Simulation summary

MACE-MPA-0 (machine-learned potential) predicts that CoAg2SiTe4 [I-42m] has a cell volume V of 465.1 Å³ and a number of atoms in the cell of 16.
PBE predicts that Nb3S5 [Cm] has a unit cell volume (Z = 4) of 589.4 Å³.
r2SCAN gives YAuRu2O6 [P-3] a unit cell volume (80 atoms) of 1036 Å³.
r2SCAN gives Sr2OI2 [Ibam] a cell volume V (20 atoms) of 643.2 Å³ and a volume per atom of 32.16 Å³.
PBEsol gives Ga3ZnZr3Ge2 [P-62m] a unit cell volume of 153.2 Å³ and a number of formula units Z of 1.
LAK predicts that GeBiSbS4 [I-4m2] has a unit cell volume (14 atoms) of 355.1 Å³ and a volume per atom of 25.37 Å³.
r2SCAN+U gives Ru2NiTlO8 [C2/m] a volume of the unit cell of 371.8 Å³, a number of atoms in the cell of 24 and a volume per atom of 15.49 Å³.
r2SCAN gives PdAu3In3Sn3 [P3m1] a cell volume V (10 atoms) of 229.3 Å³.
r2SCAN predicts that MgCd5S2Te4 [P3m1] has a unit-cell volume (Z = 1) of 375.4 Å³ and a volume per atom of 31.28 Å³.
r2SCAN predicts that GeSi2O6 [P42/mnm] has a unit cell volume of 149.0 Å³ and a number of formula units Z of 2.
r2SCAN gives HfScAs2 [I41/amd] a unit cell volume (Z = 4) of 319.4 Å³.
PBEsol predicts that HfVTa2Ge2 [I4mm] has a unit-cell volume (Z = 2) of 203.4 Å³.